DFT results

With r²SCAN+U and HSE06, we obtain for FeAlO3 (space group Pna21) a largest shear thickness coupling k2 of 0.8 %, a largest clamped film e31f of 0.43 C/m² and a largest harvesting figure of 1.5 GPa. Calculations on YInTeSe (space group R3m) with r²SCAN+rVV10 and r²SCAN yield a largest shear thickness coupling k2 of 5.0 %, a largest clamped film e31f of 0.65 C/m² and a largest harvesting figure of 1.4 GPa. With r2SCAN meta-GGA, we obtain for CrMg$_3$N$_4$ (space group Pmn2$_1$, orthorhombic) a largest shear thickness coupling k2 of 10.8 %, a largest clamped film e31f of 1.33 C/m² and a largest harvesting figure of 15.6 GPa. With r²SCAN+U and HSE06, we obtain for BiCrTiO6 (space group P42nm) a largest shear thickness coupling k2 of 2.7 %, a largest clamped film e31f of 1.01 C/m² and a largest harvesting figure of 4.6 GPa. With r2SCAN meta-GGA, we obtain for Al$_{10}$MgO$_{16}$ (space group R3m, rhombohedral) a largest shear thickness coupling k2 of 0.6 %, a largest clamped film e31f of 0.24 C/m² and a largest harvesting figure of 0.8 GPa. With r2SCAN meta-GGA, we obtain for Ho3GaS6 (space group Cmc21) a largest shear thickness coupling k2 of 0.3 %, a largest clamped film e31f of 0.23 C/m² and a largest harvesting figure of 0.46 GPa. Calculations on Bi$_2$Ba$_4$O (space group I4mm, tetragonal) with r²SCAN+rVV10 and r²SCAN yield a largest shear thickness coupling k2 of 2.5 %, a largest clamped film e31f of 0.30 C/m² and a largest harvesting figure of 0.5 GPa. With r²SCAN+rVV10 and r²SCAN, we obtain for SnGa$_2$Te (space group I-42d, tetragonal) a largest shear thickness coupling k2 of 2.4 %, a largest clamped film e31f of 0.37 C/m² and a largest harvesting figure of 0.8 GPa. Calculations on Sn$_2$Ba$_3$ (space group P4$_3$2$_1$2, tetragonal) with r2SCAN meta-GGA yield a largest shear thickness coupling k2 of 0.2 %, a largest clamped film e31f of 0.17 C/m² and a largest harvesting figure of 0.12 GPa. Calculations on LaInTe2 (space group Amm2) with r²SCAN+rVV10 and r²SCAN yield a largest shear thickness coupling k2 of 8.0 %, a largest clamped film e31f of 1.33 C/m² and a largest harvesting figure of 4.6 GPa. With r2SCAN meta-GGA, we obtain for ZrZnCu$_2$S$_4$ (space group I-42m, tetragonal) a largest shear thickness coupling k2 of 0.8 %, a largest clamped film e31f of 0.18 C/m² and a largest harvesting figure of 0.31 GPa. Calculations on Zn3BeO4 (space group Pmn21) with r2SCAN meta-GGA yield a largest shear thickness coupling k2 of 8.7 %, a largest clamped film e31f of 1.04 C/m² and a largest harvesting figure of 12.9 GPa. Calculations on Ag$_2$BaGeS$_4$ (space group I222, orthorhombic) with r2SCAN meta-GGA yield a largest shear thickness coupling k2 of 0.2 %, a largest clamped film e31f of 0.16 C/m² and a largest harvesting figure of 0.19 GPa. Calculations on tungsten sulfoselenide (space group P-6m2, hexagonal) with r²SCAN+rVV10 and r²SCAN yield a largest shear thickness coupling k2 of 0.0 %, a largest clamped film e31f of 0.00 C/m² and a largest harvesting figure of 0 GPa. With r2SCAN meta-GGA, we obtain for BeS (space group R3m) a largest shear thickness coupling k2 of 0.9 %, a largest clamped film e31f of 0.23 C/m² and a largest harvesting figure of 0.85 GPa. With r2SCAN meta-GGA, we obtain for KGe3TaO9 (space group P-6c2) a largest shear thickness coupling k2 of 0.1 %, a largest clamped film e31f of 0.08 C/m² and a largest harvesting figure of 0.07 GPa. With r²SCAN+rVV10 and r²SCAN, we obtain for Ga$_2$SrTe$_4$ (space group I422, tetragonal) a largest shear thickness coupling k2 of 0.1 %, a largest clamped film e31f of 0.09 C/m² and a largest harvesting figure of 0.08 GPa. Calculations on RbCu2TaSe4 (space group Ama2) with r²SCAN+rVV10 and r²SCAN yield a largest shear thickness coupling k2 of 3.3 %, a largest clamped film e31f of 0.23 C/m² and a largest harvesting figure of 0.69 GPa. With r2SCAN meta-GGA, we obtain for Ga$_3$InO$_6$ (space group Cm, monoclinic) a largest shear thickness coupling k2 of 29.9 %, a largest clamped film e31f of 2.28 C/m² and a largest harvesting figure of 28.6 GPa. Calculations on CaSrBaSeO$_6$ (space group F-43m, cubic) with r2SCAN meta-GGA yield a largest shear thickness coupling k2 of 6.9 %, a largest clamped film e31f of 1.08 C/m² and a largest harvesting figure of 6.8 GPa. Calculations on Al$_4$CaSrO$_8$ (space group Imm2, orthorhombic) with r2SCAN meta-GGA yield a largest shear thickness coupling k2 of 7.6 %, a largest clamped film e31f of 0.87 C/m² and a largest harvesting figure of 8.1 GPa. Calculations on YIn(PO4)2 (space group I-4m2) with r2SCAN meta-GGA yield a largest shear thickness coupling k2 of 0.7 %, a largest clamped film e31f of 0.26 C/m² and a largest harvesting figure of 0.85 GPa. With r2SCAN meta-GGA, we obtain for AlBaSi$_4$O$_3$N$_5$ (space group Cmc2$_1$, orthorhombic) a largest shear thickness coupling k2 of 3.2 %, a largest clamped film e31f of 0.85 C/m² and a largest harvesting figure of 4.5 GPa. With r2SCAN meta-GGA, we obtain for Zn$_4$SeS$_3$ (space group P-43m, cubic) a largest shear thickness coupling k2 of 0.2 %, a largest clamped film e31f of 0.09 C/m² and a largest harvesting figure of 0.1 GPa. With r²SCAN+rVV10 and r²SCAN, we obtain for BaCuAsS4 (space group I-4) a largest shear thickness coupling k2 of 2.8 %, a largest clamped film e31f of 0.30 C/m² and a largest harvesting figure of 0.94 GPa. With r2SCAN meta-GGA, we obtain for Al$_{11}$ZnLaO$_{19}$ (space group P6$_3$mc, hexagonal) a largest shear thickness coupling k2 of 0.4 %, a largest clamped film e31f of 0.23 C/m² and a largest harvesting figure of 0.48 GPa.